| Crystal | Space group | System | Functional | Mean lattice thermal conductivity in grains of 20 nm at 300 K by the Boltzmann equation in a learned potential [W/(m K)] |
|---|---|---|---|---|
| Mg3NiO4 | P4/mmm | temperature: 300, grain: 20 | Boltzmann equation in PET-OMat, on a structure that the potential relaxed and DFT didn't | 8.79 |